Simulation summary

orthorhombic magnesium aluminum silicide (MgAlSi) in Pnma, No. 62, (001) face, terminated by Mg over Si by r2SCAN -> isotropic part of the surface stress tensor (positive for tension) 0.3 N/m
trigonal lanthanum yttrium aluminum oxide (LaYAl₂O₆) in P3̄m1, No. 164 by r2SCAN -> E_form -3.47 eV atom⁻¹
tetragonal Ti₂Pt₂GaBi intermetallic in I4̄2d, No. 122, (001) face, terminated by a half-occupied layer of Pt over Ti by r2SCAN -> E_surf 1.82 J/m²
monoclinic SrCr₃(P₂O₇)₂ in P2₁/c, No. 14 by r2SCAN+U shifted to the HSE06 gap -> direct absorption onset at α = 1 μm⁻¹ 3.93 eV, calculated optical absorption onset relative to Eg 0.08 eV, direct absorption onset at α = 10 μm⁻¹ 7.34 eV, direct absorption coefficient at 589 nm 0.00 per μm, theoretical maximum power conversion efficiency of a 0.5 μm thick solar cell from direct absorption 0.1 %